Simulation summary

Task: estimate the the study of adsorption in HSE06 (starting from r2SCAN+rVV10's structures) result for a (010) slab of β-NaFeO2-type zinc germanium dinitride.
Answer: HSE06-calculated oxygen adsorption energy ΔE_O 2.36 eV, HSE06-calculated sulfur adsorption energy ΔE_S -0.18 eV and HSE06 adsorption energy of O relative to that of S 2.54 eV